Simulation summary

compound	symmetry	functional	remark	result
L12 TaRh3	Pm-3m	r²SCAN0	-	unit cell volume (4 atoms) 56.40 Å³
CuBrCl	Imm2	rev-vdW-DF2	-	unit cell volume 154.7 Å³; number of formula units Z 2; volume per atom 25.78 Å³
Zr2N2O	I4/mmm	SevenNet-l3i5 (machine-learned potential)	-	unit cell volume (Z = 2) 183.1 Å³
Rb2LiCu3F12	R-3m	r²SCAN	-	unit cell volume (hexagonal axes, 54 atoms) 753.8 Å³
AgMn12Se12At	P1	HSE06	-	unit cell volume (Z = 1) 693.9 Å³; volume per atom 26.69 Å³
CsPtI5	C2/m	r²SCAN+rVV10	-	unit cell volume 1085 Å³; number of formula units Z 4
ordered MoS1.75Se0.25	Cm	GFN1-xTB (tight binding)	doubtful: it relaxed to a cell whose proportions differ from the given one's by over 8%	unit cell volume 437.1 Å³; number of atoms in the cell 24
barium magnesium fluoride (BaMgF4)	Cmc21	rVV10	-	unit cell volume (Z = 4) 354.5 Å³
RaPdBr6	R-3m	PBE0-1/3	-	unit cell volume (hexagonal axes, Z = 3) 781.7 Å³
Lu2Ni2Sn	P4/mbm	r²SCAN	-	unit cell volume 185.4 Å³; number of formula units Z 2
Al3Ga2Sb2As3	Cm	r²SCAN	-	unit cell volume 503.7 Å³; number of formula units Z 2
La3CuO2S3	Pnma	LDA	-	unit cell volume 652.3 Å³; number of formula units Z 4
SiNHCl7	P1	r²SCAN+D4	-	unit cell volume 505.4 Å³; number of formula units Z 2
Nb3Al3C5	P63/mmc	PBEsol	-	unit cell volume 243.2 Å³; number of formula units Z 2; volume per atom 11.05 Å³
2H-SiGe	-	LDA	-	unit cell volume 83.63 Å³; number of formula units Z 2
Ba3Cu2Ag4Ge6	I4/mmm	r²SCAN	-	unit cell volume 657.9 Å³; number of formula units Z 2
AlPS3Se	P1	MS-PBEl	-	unit cell volume 151.5 Å³; number of formula units Z 1
Fe5Ge2Si	Pbam	PBE	-	unit cell volume 185.9 Å³; number of formula units Z 2
RhZn4Ga	C2/c	r²SCAN	-	unit cell volume (24 atoms) 343.4 Å³
BiNi6O8	Fm-3m	r²SCAN	-	unit cell volume (60 atoms) 616.8 Å³; volume per atom 10.28 Å³
ScAuO2	P63/mmc	MACE-MPA-0 (machine-learned potential)	-	unit cell volume (8 atoms) 114.0 Å³
Ta5Cr4Ni	P4/mmm	r²SCAN	-	unit cell volume 145.8 Å³; number of atoms in the cell 10
Al5P2As3	R3m	r²SCAN	-	unit cell volume (hexagonal axes) 657.6 Å³; number of atoms in the cell 30; volume per atom 21.92 Å³
Mg3AuCd3Ga2	P-62m	r²SCAN	-	unit cell volume 178.7 Å³; number of atoms in the cell 9